Simulation summary

According to DFT-r2SCAN, Fe₂RbSe₃ in Cmcm has a unit cell volume (24 atoms) of 651.6 Å³.
At the DFT-PBEsol level, BiNaSe₂ in R-3m shows a unit cell volume (hexagonal axes, Z = 3) of 316.7 Å³.
At the DFT-r2SCAN level, antifluorite dirhodium phosphide shows a cell volume V of 167.0 Å³ and a number of atoms in the cell of 12.
At the MACE-MPA-0 (machine-learned potential) level, S₄SnSr₂ in Ama2 shows a unit cell volume of 772.9 Å³, a number of atoms in the cell of 28 and a volume per atom of 27.60 Å³.
According to DFT-HSE06, trisilver arsenide in Pmmn has a unit-cell volume (8 atoms) of 143.9 Å³ and a volume per atom of 17.99 Å³.
At the BEEF-vdW level, As₂CaS₄ in R-3m shows a unit cell volume (hexagonal axes, 21 atoms) of 479.5 Å³.
According to DFT-PBEsol, Ba₁₀Ir₃O₂₀ in C2 has a volume of the unit cell (Z = 2) of 1092 Å³.
According to DFT-PBE, YInSc4AlN7 in Imm2 has a unit-cell volume (28 atoms) of 332.7 Å³.
According to OFR2, Sn2C5Si in Pmm2 has a cell volume V of 102.5 Å³, a number of atoms in the cell of 8 and a volume per atom of 12.82 Å³.
At the B1WC level, Na2CuAs in Cmcm shows a volume of the unit cell of 330.5 Å³ and a number of atoms in the cell of 16.
According to MACE-MPA-0 (machine-learned potential), AlPt₂ in I4/mmm has a unit cell volume of 89.28 Å³, a number of atoms in the cell of 6 and a volume per atom of 14.88 Å³.
According to SevenNet-0 (machine-learned potential), CrW₃ in Immm has a volume of the conventional unit cell of 121.7 Å³ and a number of atoms in the cell of 8.
According to DFT-r2SCAN, CGeTa₂ in P6₃/mmc has a cell volume V of 113.1 Å³ and a number of atoms in the cell of 8.
At the DFT-r2SCAN level, Ge₂HfO₈Si in Pm shows a unit-cell volume of 116.4 Å³ and a number of formula units Z of 1.
At the AM05 level, AlRuTa in Cmcm shows a cell volume of 185.4 Å³, a number of atoms in the cell of 12 and a volume per atom of 15.45 Å³.
At the DFT-PBE level, Bi₂O₆ScTi in R3 shows a volume of the conventional unit cell (hexagonal axes) of 398.3 Å³ and a number of formula units Z of 3.
According to HSE06+D3, L-antimony(III) oxide fluoride has a cell volume V (Z = 4) of 192.6 Å³.
According to DFT-PBEsol, HfO₈Zr₃ in Pm has a unit cell volume of 118.8 Å³, a number of formula units Z of 1 and a volume per atom of 9.903 Å³.
At the DFT-PBE level, Cs2TlFeF6 in Fm-3m shows a unit cell volume of 828.8 Å³ and a number of formula units Z of 4.
According to HSE06+D3, NOScZn in P3m1 has a unit-cell volume (Z = 1) of 44.92 Å³.
At the rMS-RPBEl level, ZrCu6Al in P4/mmm shows a cell volume of 107.4 Å³ and a number of atoms in the cell of 8.
According to DFT-r2SCAN, dipraseodymium trioxide in P-3m1 has a unit cell volume (5 atoms) of 76.18 Å³.
At the DFT-r2SCAN level, BO₉WY₃ in P6₃ shows a cell volume V of 331.5 Å³ and a number of atoms in the cell of 28.
According to revTPSS, PtZn in P6₃/mmc has a unit cell volume of 64.39 Å³ and a number of formula units Z of 2.